Calculated properties

Within MACE-MPA-0 (machine-learned potential), Hg₃MgSeSTe₂ (space group Pm, #6) is found to have an energy of formation of -0.39 eV per atom. Within DFT-r2SCAN, Sn₄Pd₅Co₂Sc₄ (space group P4̄2m, #111) is found to have an energy of formation of -0.74 eV per atom. Within r2SCAN+rVV10, qtz-C₈H₄F₆N₄Zn is found to have an energy of formation of -0.68 eV per atom. Within DFT-HSE06, potassium hexafluoroniobate(V) (space group Fm3̄m, #225) is found to have an energy of formation of -3.32 eV per atom. Ni₄Ca₃Sr (space group P3m1, #156) was studied in BLYP (remark: doubtful: it includes the strain energy of another functional's geometry), where its energy of formation equals -0.31 eV per atom. MoMgF₅ (space group C2/c, #15) was studied in r2SCAN+U, where its energy of formation equals -3.18 eV per atom. Within r2SCAN+U, K₂Sr₃Mn₂P₆O₂₁ (space group P2₁, #4) is found to have an energy of formation of -2.80 eV per atom. ZrSc₂As (space group Cmcm, #63) was studied in DFT-r2SCAN, where its energy of formation equals -0.73 eV per atom. Mo₅VN₃ (space group P3m1, #156) was studied in mBEEF (remark: doubtful: it includes the strain energy of another functional's geometry), where its energy of formation equals -0.30 eV per atom. TlAtBr₂ (space group R3̄m, #166) was studied in r2SCAN+rVV10, where its energy of formation equals -0.46 eV per atom. Mg5ScS6 (space group C2/m) was studied in DFT-r2SCAN, where its energy of formation equals -1.67 eV per atom. Within r2SCAN+U, Na4Ce2Cl9 (space group P-3c1) is found to have an energy of formation of -2.31 eV per atom.